DFT results

| Compound | Space group | Functional | Sizes of spin moments (with spin-orbit coupling, Am) [μB] | Net spin moment (with spin-orbit coupling) [μB per formula unit] |
|---|---|---|---|---|
| Am(NO₃)(SO₄)·3H₂O | P2₁/m | r2SCAN+rVV10 | 5.32 | 5.83 |